Calculated properties

When hexagonal perovskite barium nickel trioxide is calculated with r2SCAN, the volume of the unit cell is 132.1 Å³ and the number of formula units Z is 2. When CdGa<sub>4</sub>P<sub>4</sub>Te (R3m) is calculated with PET-OMat-S+D3(BJ) (machine-learned potential), the volume of the unit cell (hexagonal axes, Z = 3) is 672.6 Å³. We ran PET-OMat-S (machine-learned potential) on Y<sub>2</sub>ScInN<sub>4</sub> (P4mm) and found that its volume of the unit cell is 108.8 Å³ and its number of atoms in the cell is 8. We ran BEEF-vdW on MgCd<sub>5</sub>S<sub>4</sub>Te<sub>2</sub> (P3m1) and found that its volume of the unit cell is 354.0 Å³ and its number of atoms in the cell is 12. When CaNi2(PO4)2 (R-3) is calculated with r2SCAN+U, the volume of the unit cell (hexagonal axes) is 415.0 Å³, the number of atoms in the cell is 39 and the volume per atom is 10.64 Å³. When LaCuZn2 (R3m) is calculated with vdW-DF-C09, the volume of the unit cell (hexagonal axes, Z = 3) is 229.5 Å³. We ran CHGNet 0.3.0 (machine-learned potential) on delafossite PdCoO<sub>2</sub> and found that its volume of the unit cell (hexagonal axes) is 129.2 Å³ and its number of formula units Z is 3. We ran SevenNet-0+D3(BJ) (machine-learned potential) on BaMgS<sub>2</sub>O<sub>8</sub> (R-3) and found that its volume of the unit cell (hexagonal axes) is 459.6 Å³ and its number of formula units Z is 3. We ran r2SCAN on Er2MgCu2 (P4/mbm) and found that its volume of the unit cell (10 atoms) is 206.8 Å³. We ran vdW-DF2 on TiMoCu<sub>2</sub> (Pmmm) and found that its volume of the unit cell is 59.87 Å³ and its number of atoms in the cell is 4. We ran r2SCAN on ordered AmSe<sub>1.75</sub>S<sub>0.25</sub> (P1) and found that its volume of the unit cell is 286.9 Å³, its number of atoms in the cell is 12 and its volume per atom is 23.91 Å³. When CaAuSi<sub>3</sub> (I4mm) is calculated with PET-MAD-S 1.6 (machine-learned potential), the volume of the unit cell (Z = 2) is 184.4 Å³. When TaAl<sub>2</sub> (P6<sub>2</sub>22) is calculated with RPBE, the volume of the unit cell (9 atoms) is 154.6 Å³ and the volume per atom is 17.18 Å³. We ran LDA on AuAlSeS (Cm) and found that its volume of the unit cell (24 atoms) is 486.2 Å³. When CuSiO3 (R3c) is calculated with PBEsol, the volume of the unit cell (hexagonal axes) is 252.9 Å³ and the number of atoms in the cell is 30. We ran PBEsol on lead zirconate titanate 50/50 (R3m) and found that its volume of the unit cell (hexagonal axes) is 399.6 Å³, its number of atoms in the cell is 30 and its volume per atom is 13.32 Å³.